At the r2SCAN+rVV10 level, PaCe<sub>2</sub>Cs<sub>2</sub>Se<sub>6</sub> in C2/m, No. 12 shows an electrons per atom (filled shells, Cs 5p) of 6.0, a band centre from the valence band top (filled shells, Cs 5p) of -9.51 eV, an electrons per atom (filled shells, Ce 5d) of 1.7, an electrons per atom (filled shells, Ce 4f) of 1.2, a band centre from the valence band top (filled shells, Ce 4f) of -0.46 eV and an electrons per atom (filled shells, Pa 6d) of 2.4. According to r2SCAN+U, PuGdBa<sub>2</sub>O<sub>6</sub> in Fm-3m, No. 225 has an electrons per atom (filled shells, Ba 5p) of 5.9, a band centre from the valence band top (filled shells, Ba 5p) of -11.90 eV, an electrons per atom (filled shells, Gd 5d) of 1.3, a band centre from the valence band top (filled shells, Gd 5d) of -2.81 eV, an electrons per atom (filled shells, Gd 4f) of 7.1 and a band centre from the valence band top (filled shells, Gd 4f) of -2.08 eV. At the DFT (r2SCAN) level, Sc3Au4Ga4 in Immm shows an electrons per atom (filled shells, Sc 3d) of 1.8, a band centre from the Fermi level (filled shells, Sc 3d) of -2.27 eV, an electrons per atom (filled shells, Au 5d) of 9.6, a band centre from the Fermi level (filled shells, Au 5d) of -5.30 eV, an electrons per atom (filled shells, Ga 4s) of 1.2 and a band centre from the Fermi level (filled shells, Ga 4s) of -7.02 eV. According to DFT (r2SCAN), TeSe<sub>2</sub>O<sub>6</sub> in P2<sub>1</sub>/c, No. 14 has an electrons per atom (filled shells, O 2p) of 4.7 and a band centre from the valence band top (filled shells, O 2p) of -3.87 eV. According to DFT (r2SCAN), IrRhSrB<sub>2</sub> in I-4m2, No. 119 has an electrons per atom (filled shells, Rh 4d) of 8.2, a band centre from the Fermi level (filled shells, Rh 4d) of -3.63 eV, an electrons per atom (filled shells, Ir 5d) of 7.9, a band centre from the Fermi level (filled shells, Ir 5d) of -3.95 eV, an electrons per atom (filled shells, B 2p) of 2.5 and a band centre from the Fermi level (filled shells, B 2p) of -4.03 eV. At the r2SCAN+rVV10 level, C7H5NdO7S in P-1 shows an electrons per atom (filled shells, O 2p) of 4.8, a band centre from the valence band top (filled shells, O 2p) of -3.95 eV, an electrons per atom (filled shells, S 3p) of 1.4 and a band centre from the valence band top (filled shells, S 3p) of -7.40 eV. At the r2SCAN+rVV10 level, AlH<sub>2</sub>Cl<sub>3</sub> in Cmcm, No. 63 shows an electrons per atom (filled shells, Al 3p) of 1.5, an electrons per atom (filled shells, H 1s) of 1.0, a band centre from the valence band top (filled shells, H 1s) of -3.29 eV, an electrons per atom (filled shells, Cl 3p) of 5.4 and a band centre from the valence band top (filled shells, Cl 3p) of -1.83 eV. According to r2SCAN+rVV10, C<sub>7</sub>H<sub>12</sub>AlBCl<sub>6</sub>N<sub>2</sub> in P2<sub>1</sub>, No. 4 has an electrons per atom (filled shells, N 2p) of 3.1, a band centre from the valence band top (filled shells, N 2p) of -5.82 eV, an electrons per atom (filled shells, H 1s) of 0.7, a band centre from the valence band top (filled shells, H 1s) of -5.02 eV, an electrons per atom (filled shells, Al 3p) of 0.8 and a band centre from the valence band top (filled shells, Al 3p) of -2.80 eV. At the DFT (r2SCAN) level, Ga<sub>9</sub>Ir<sub>2</sub>Y<sub>3</sub> in Immm, No. 71 shows an electrons per atom (filled shells, Y 4d) of 2.2, a band centre from the Fermi level (filled shells, Y 4d) of -2.96 eV, an electrons per atom (filled shells, Ir 5d) of 8.1, a band centre from the Fermi level (filled shells, Ir 5d) of -3.06 eV, an electrons per atom (filled shells, Ga 4s) of 1.0 and a band centre from the Fermi level (filled shells, Ga 4s) of -7.52 eV. According to r2SCAN+U, SnScCo<sub>2</sub>O<sub>6</sub> in R3, No. 146 has an electrons per atom (filled shells, Sn 5p) of 0.9, a band centre from the valence band top (filled shells, Sn 5p) of -4.51 eV, an electrons per atom (filled shells, O 2p) of 5.1 and a band centre from the valence band top (filled shells, O 2p) of -2.98 eV. According to DFT (r2SCAN), La3Pd7As4 in C2/m has an electrons per atom (filled shells, As 4s) of 1.5, a band centre from the Fermi level (filled shells, As 4s) of -11.39 eV, an electrons per atom (filled shells, As 4p) of 3.6 and a band centre from the Fermi level (filled shells, As 4p) of -3.42 eV. At the r2SCAN+rVV10 level, CdAg<sub>2</sub>GeTe<sub>3</sub>Se in Cm, No. 8 shows an electrons per atom (filled shells, Ag 4d) of 9.9, a band centre from the valence band top (filled shells, Ag 4d) of -3.97 eV, an electrons per atom (filled shells, Cd 4d) of 10, a band centre from the valence band top (filled shells, Cd 4d) of -8.88 eV, an electrons per atom (filled shells, Ge 4s) of 1.4 and a band centre from the valence band top (filled shells, Ge 4s) of -9.68 eV. According to DFT (r2SCAN), orthorhombic CrPbO<sub>4</sub> has an electrons per atom (filled shells, O 2p) of 4.7 and a band centre from the valence band top (filled shells, O 2p) of -2.49 eV. At the r2SCAN+rVV10 level, C<sub>7</sub>H<sub>6</sub>AgF<sub>3</sub>N<sub>2</sub>O<sub>2</sub> in P-1, No. 2 shows an electrons per atom (filled shells, Ag 4d) of 9.9, a band centre from the valence band top (filled shells, Ag 4d) of -1.94 eV, an electrons per atom (filled shells, C 2p) of 2.4, a band centre from the valence band top (filled shells, C 2p) of -6.08 eV, an electrons per atom (filled shells, O 2p) of 4.7 and a band centre from the valence band top (filled shells, O 2p) of -4.11 eV. According to DFT (r2SCAN), SrMgRh in P-62m has an electrons per atom (filled shells, Rh 4d) of 9.1 and a band centre from the Fermi level (filled shells, Rh 4d) of -1.56 eV. At the r2SCAN+rVV10 level, MnBa<sub>2</sub>Te<sub>3</sub> in Cmcm, No. 63 shows an electrons per atom (filled shells, Te 5p) of 5.2 and a band centre from the valence band top (filled shells, Te 5p) of -1.38 eV.